DFT results

We ran HSE06 hybrid DFT on FeRu3Co2Ni2 (Fmm2) and found that its D(E) averaged from about 0.4 eV below to about 0.4 eV above EF is 0.432 states/eV per atom, its spin polarization P close to the Fermi level is -6.41 % and its maximum site-projected spin moment is 3.293 Bohr magnetons. We ran r2SCAN meta-GGA on Ca2Au5Si3 (Cmc21) and found that its DOS at EF with SOC is 0.34 per eV per atom. We ran SevenNet-l3i5 (machine-learned potential) on Sr3Pb5O8 (I4mm, #107) (remark: without LO-TO splitting) and found that its highest phonon wavenumber at q = 0 (without LO–TO splitting) is 444 1/cm. We ran r2SCAN meta-GGA on LaRuSn (C2/m, #12) and found that its Vzz(La) is 14.7 ×10²¹ V/m², its La-site field-gradient asymmetry parameter is 0.32, its magnitude of CQ(La) is 73.1 MHz, its highest ν_NQR(La) is 15.5 MHz, its Vzz(Ru) is 16.5 ×10²¹ V/m² and its Ru-site field-gradient asymmetry parameter is 0.53. We ran r2SCAN meta-GGA on SrIr2B2 (Fddd, #70) and found that its N_4d(EF) of Sr in states/(eV·Sr atom) is 0.14, its N_5d(EF) of Ir in states/(eV·Ir atom) is 0.17 and its N_2p(EF) of B in states/(eV·B atom) is 0.12. We ran r2SCAN meta-GGA on LaMgZnGe2 (I-4m2, #119) and found that its K0 is 71 GPa. When MnAg3 (P4/mmm, #123) is calculated with PBEsol+DMFT, the computed bandgap energy is 0.00 eV. When Ta2V3Rh (P6_3/mmc, #194) is calculated with r2SCAN meta-GGA, the K0 is 231 GPa. We ran r2SCAN meta-GGA on LaScRuSi2 (I-4m2, #119) and found that its Vzz(La) is -1.07 ×10²¹ V/m², its La-site field-gradient asymmetry parameter is 0.00, its magnitude of CQ(La) is 5.35 MHz, its highest ν_NQR(La) is 1.15 MHz, its Vzz(Sc) is 1.36 ×10²¹ V/m² and its Sc-site field-gradient asymmetry parameter is 0.00. When PdAg5 (Immm, #71) is calculated with r2SCAN meta-GGA, the Pd 4d electron count per atom (filled states) is 9.6, the mean energy of the filled palladium 4d states measured from the Fermi level is -2.01 eV, the Ag 4d electron count per atom (filled states) is 9.9 and the mean energy of the filled silver 4d states measured from the Fermi level is -4.65 eV. We ran HSE06 hybrid DFT on WTeO6 (R-3) and found that its computed lowest direct bandgap is 4.00 eV and its computed energy gap including spin-orbit interaction is 3.47 eV. When Pm-3m TmAu(110) on P-4m2 AlInAs2(100) [zincblende (110)] is calculated with r2SCAN+rVV10, the shortest interfacial contact distance is 2.72 Å and the interfacial dipole shift is -0.98 eV.